DFT results

| Crystal | Space group | Theory | Result |
|---|---|---|---|
| C3 O9 Pr2 | No. 199 | DFT-r2SCAN | V_zz(C) 2.96 ×10²¹ V/m²; C-site field-gradient asymmetry parameter 0.09 |
| NaLi2TcO4 | I-42m | DFT-r2SCAN | V_zz(O) 6.67 ×10²¹ V/m²; O-site field-gradient asymmetry parameter 0.08; magnitude of the O quadrupole coupling constant 4.13 MHz; highest O NQR frequency 1.24 MHz |
| Fe2 O14 P4 Sr1 | No. 2 | r²SCAN+U | V_zz(Sr) 9.89 ×10²¹ V/m²; Sr-site field-gradient asymmetry parameter 0.78; magnitude of the Sr quadrupole coupling constant 73.0 MHz; highest Sr NQR frequency 11.5 MHz |
| Ca4 Co3 Ni1 O24 Si8 | No. 1 | r²SCAN+U | V_zz(Ni) -0.83 ×10²¹ V/m²; Ni-site field-gradient asymmetry parameter 0.65; magnitude of the Ni quadrupole coupling constant 3.24 MHz; highest Ni NQR frequency 1.73 MHz |
| C2 Sb1 Ti4 Zn1 | No. 187 | DFT-r2SCAN | V_zz(Zn) -9.88 ×10²¹ V/m²; Zn-site field-gradient asymmetry parameter 0.00; magnitude of the Zn quadrupole coupling constant 29.1 MHz; highest Zn NQR frequency 8.74 MHz; V_zz(C) 0.13 ×10²¹ V/m²; C-site field-gradient asymmetry parameter 0.00 |
| Nb1 Ru2 Zn1 | No. 123 | DFT-r2SCAN | V_zz(Nb) -2.27 ×10²¹ V/m²; Nb-site field-gradient asymmetry parameter 0.00; magnitude of the Nb quadrupole coupling constant 17.6 MHz; highest Nb NQR frequency 2.93 MHz; V_zz(Ru) -7.65 ×10²¹ V/m²; Ru-site field-gradient asymmetry parameter 0.11 |
| TlCuThSe3 | Cmcm | r²SCAN+rVV10 | V_zz(Tl) 3.71 ×10²¹ V/m²; Tl-site field-gradient asymmetry parameter 0.40; V_zz(Cu) -0.40 ×10²¹ V/m²; Cu-site field-gradient asymmetry parameter 0.70; magnitude of the Cu quadrupole coupling constant 2.12 MHz; highest Cu NQR frequency 1.14 MHz |
| Au1 Mn1 N1 Ni2 | No. 123 | DFT-r2SCAN | V_zz(Mn) -7.90 ×10²¹ V/m²; Mn-site field-gradient asymmetry parameter 0.01; magnitude of the Mn quadrupole coupling constant 63.0 MHz; highest Mn NQR frequency 18.9 MHz; V_zz(Ni) 3.87 ×10²¹ V/m²; Ni-site field-gradient asymmetry parameter 0.15 |